Calculated properties

orthorhombic TiRhPdCu in #47 by vdW-DF3-opt1 -> unit cell volume (4 atoms) 54.31 Å³